Calculated properties

wurtzite gallium phosphide in P6_3mc, #186, under biaxial strain of +1% in the (11-20) plane by r2SCAN meta-GGA => strain-induced change in total energy 2.463 meV atom⁻¹, average in-plane stress (tensile positive) 1.926 GPa
BaCu4TiO(PO4)4 in P4/nmm, #129 by r2SCAN+U => average net Bader charge per Ba atom 1.75 e, average net Bader charge per Cu atom 1.30 e, average net Bader charge per Ti atom 2.37 e, average net Bader charge per P atom 3.88 e, average net Bader charge per O atom -1.46 e
Mg2InAl in R-3m, #166 by r2SCAN meta-GGA => ε′(633 nm) -27, imaginary part of the dielectric function at 633 nm 35
WVTe4 in Amm2 by r2SCAN+rVV10 => volume 26 Å3/atom
non-crystalline Si-Al-O-N (cation ratio Si:Al = 79:21, N/(N+O) = 0.51) by r2SCAN+rVV10 (remark: a learned potential made the glass; this method failed its lab check; its conductivities tend to be low) => thermal conductivity at 600 K from Allen-Feldman theory 1.53 W/m-K
Cd4Al6O12S in I-43m, #217 by r2SCAN meta-GGA => largest thickness-shear coupling k² 1.4 %, thin-film piezo coefficient e31f (max.) 0.21 C m⁻², energy-harvesting figure of merit FOM_max 0.77 GPa
F-43m CdS(110) on P-4m2 AlInP2(112) [zincblende (110)], fit 2 by r2SCAN+rVV10 with HSE06 band edges (remark: not checked against measurements) => band offset VBM(CdS) − VBM(AlInP2) -0.79 eV, band offset CBM(CdS) − CBM(AlInP2) -0.87 eV
Li3Pm2DyS6 in C2/m, #12 by r2SCAN meta-GGA => DOS effective mass md* of the conduction band 1.2 m0, effective density of states for electrons at T = 300 K 3.2e+19 cm^-3, energy distance from the lowest conduction band to the next 0.58 eV, mh* 0.97 m0, density-of-states mass md* for holes 2.3 m0, effective density of states for holes at T = 300 K 9e+19 cm^-3
VTe2/single-layer phosphorene by r2SCAN+rVV10 with HSE06 band edges (remark: this method failed a lab check: a barrier's change between two contacts, against spectra) => ΦBn 0.938 eV, ΦBp 0.579 eV
indium(I) iodide (InI) in Cmcm, #63 by r2SCAN+rVV10 => band gap pressure coefficient -273 meV/GPa, theoretical band gap volume deformation potential 5.21 eV, theoretical slope of the minimum direct gap vs. ln(V/V0) 3.40 eV, B 19.0 GPa
Al2Fe25 in I4/mmm, #139, intermediate pair configuration by PBEsol+DMFT => max. long-lived d moment (PM state) 1.763 μB, max. instantaneous d moment 2.382 μB
K2UPuSe4 in P2/m, #10 by HSE06 hybrid DFT => theoretical VBM–CBM gap 0.8 eV
indium monoselenide (InSe) in I4/mmm, #139 by r2SCAN meta-GGA => lightness in the CIE L*a*b* color space 75, a* coordinate in CIELAB color space -3, CIE 1976 b* coordinate 2, C*ab 4
Ag2Nb3AsS6 in Amm2, #38 by r2SCAN meta-GGA => mean imaginary dielectric constant ε₂ due to interband transitions at wavelengths of 800 to 2500 nm 6.8
Y3Zr2Zn3 in Immm by r2SCAN meta-GGA (remark: metallic, and in good metals electrons carry most of the heat) => bulk/shear modulus ratio 1.72, speed of sound (longitudinal) 4.67 km/s, shear wave velocity 2.67 km/s, average sound speed v_avg 2.97 km/s, Debye temperature θD 312 K, minimum lattice thermal conductivity 0.69 W/m-K
YCr(PO4)2 in P-3m1, #164 by r2SCAN+U => Weiss temperature -35 K
Ba2InTiS5 in Cmc2_1, #36, calculated at 600 K by r2SCAN+rVV10 => cubic anharmonic force as a percentage of the harmonic force at classical thermal displacements 28, 4ph percentage of the scattering rate of heat-carrying modes 15, coherence contribution to lattice thermal conductivity in percent 24
AsSe2 in C2/m, #12 by r2SCAN+rVV10 => volume 26 Å3/atom
Cu(111)/Ta2O5(100) by r2SCAN+rVV10 => interlayer distance at the interface 2.02 angstrom
Rh5Ir3 in P4/mmm by r2SCAN meta-GGA => volume 14 Å3/atom
AgPbSeF in P4/nmm by PET-MAD-S 1.6 (machine-learned potential) => volume 20 Å3/atom
Ba2Ca2SbAsO in I4mm, #107, 121Sb Mössbauer spectrum by r2SCAN+rVV10 => Sb isomer shift relative to InSb 1.58 mm/s, antimony nuclear quadrupole coupling e²Qq -1.12 mm/s, Sb-site Vzz 2.56 ×10²¹ V/m², quadrupole asymmetry parameter for antimony 0.00
MgZn2N2 in P-3m1, N vacancy, in equilibrium with the phases into which the crystal would decompose by r2SCAN with HSE06 band edges (remark: further charges may be stable) => charge-state +1 formation energy (EF at the VB maximum) -0.21 eV, charge-state 0 formation energy (EF at the VB maximum) 1.24 eV
Mn3Be3C in Fd-3m, #227, double counting: fixed, bands: pbesol, kelvin: 600 by PBEsol+DMFT at 600 K with a fixed double counting => magnetic-ion character at the poorer band edge in DMFT, set to 0 if gapless or if a wide band determines the gap 0.00 %
FrAlO2 in Fd-3m, #227 by HSE06 hybrid DFT => theoretical smallest direct gap 5.655 eV, G_VRH 52.72 GPa, modulus of elasticity (Hill average) 134.6 GPa, Poisson's ratio from the Hill-averaged bulk and shear moduli 0.276, longitudinal wave velocity of the polycrystalline aggregate 5.002 km/s, polycrystalline shear wave velocity 2.781 km/s
LaZrS3 in Pnma, #62 by r2SCAN meta-GGA => ΔHf -2.2 eV per atom
Pd6Cu5Bi in Cmmm, #65 by r2SCAN meta-GGA => mean imaginary dielectric constant ε₂ due to interband transitions at wavelengths of 800 to 2500 nm 38
BaW4O12 in Im-3m, #229 by r2SCAN+U => average QTAIM atomic volume of Ba 18.6 Å^3, average QTAIM atomic volume of W 9.1 Å^3, average QTAIM atomic volume of O 14.1 Å^3
ZnCr2TiO6 in R3, #146 by r2SCAN+U and HSE06 => effective e33 along the optimum direction 1.36 C m⁻², maximum longitudinal piezoelectric strain constant 6.3 pC/N, highest shear-mode piezoelectric charge coefficient 11.5 pC/N, absolute hydrostatic piezoelectric constant dh 2.9 pC/N, piezoelectric voltage constant g33 maximized over crystal orientation 44.3 mV m/N, highest thickness coupling coefficient k_t² 3.9 %
AuAs2 in Pnnm, #58 by r2SCAN meta-GGA => bulk resistivity times mean free path along the axis where the product is largest 15.2 ×10⁻¹⁶ Ω m²
I4/mmm Mn2Au(001) on Pnma BaBr2(100), fit 2 by r2SCAN+rVV10 with HSE06 band edges (remark: this method failed a lab check: a barrier's change between two metals on one substrate) => ΦBn 1.95 eV, ΦBp 3.24 eV
CaAg2P4O12 in P4/nbm, #125 by r2SCAN meta-GGA => high-frequency edge of the phonon DOS 1337 cm-1, zone-center wavenumber νLO of the highest longitudinal mode 1334 cm-1, ⟨ωph⟩ 477 cm-1, equivalent Debye temperature for the first phonon frequency moment 916 K, largest gap in the vibrational density of states (VDOS) 94 cm-1, vibrational energy at 0 K 88.8 meV atom⁻¹